Calculated properties

Q: What does r2SCAN meta-GGA give for Zn2Cu4Mg (space group I4/mmm, tetragonal)?
A: The E_hull is 83 meV/atom, the cohesive energy is 2.94 eV per atom, the Fermi-level density of states is 0.31 per eV per atom, the bare Sommerfeld coefficient is 5.04 mJ/(mol K²) and the calculated density is 7.19 g/cm3.

Task: estimate the r2SCAN meta-GGA result for RhAgO3 (space group Pmma, orthorhombic).
Answer: E_hull 64 meV/atom, cohesive energy 3.94 eV per atom, Fermi-level density of states 0.57 per eV per atom, bare Sommerfeld coefficient 6.70 mJ/(mol K²) and calculated density 7.39 g/cm3

Task: estimate the r²SCAN+U result for Cu2CoTeO6 (space group C2/c).
Answer: E_hull 98 meV/atom, Fermi-level density of states 0.10 per eV per atom, bare Sommerfeld coefficient 2.5 mJ/(mol K²), calculated density 6.07 g/cm3 and Fermi-level density of states g(EF) in the presence of SOC 0.11 per eV per atom

Task: estimate the r2SCAN meta-GGA result for GaCo3Sm3 (space group Cmcm, orthorhombic).
Answer: Fermi-level density of states 0.67 per eV per atom, bare Sommerfeld coefficient 10.99 mJ/(mol K²), calculated density 8.24 g/cm3 and total magnetization excluding 4f moments 0.00 μB per formula unit